r²SCAN predicts that Ba2AuZn4Al3 (P-4m2) has a colour parameter L* of 81, an a* coordinate in CIELAB color space of 3, a b* of 6 and a C* of 7.
r²SCAN predicts that beta-MoB2 (R-3m) has a colour parameter L* of 74, an a* coordinate in CIELAB color space of 0.00, a b* of 4 and a C* of 4.
r²SCAN gives IrPt5 (#65) a colour parameter L* of 90, an a* coordinate in CIELAB color space of -1, a b* of 3 and a C* of 3.
r²SCAN gives Ni3Sn (Pmmn) a colour parameter L* of 80, an a* coordinate in CIELAB color space of -1, a b* of 11 and a C* of 11.
r²SCAN predicts that LaNiPdSbAs (#129) has a colour parameter L* of 74, an a* coordinate in CIELAB color space of 0.00, a b* of 3 and a C* of 3.
r²SCAN+rVV10 gives La6Co2Pd (#162) a colour parameter L* of 77, an a* coordinate in CIELAB color space of 0.00, a b* of -5 and a C* of 5.
r²SCAN gives ScNiPdSi3 (#139) a colour parameter L* of 76, an a* coordinate in CIELAB color space of 0.00, a b* of 5 and a C* of 5.
r²SCAN predicts that LiSc2Ir (#225) has a colour parameter L* of 71, an a* coordinate in CIELAB color space of -1, a b* of 6 and a C* of 6.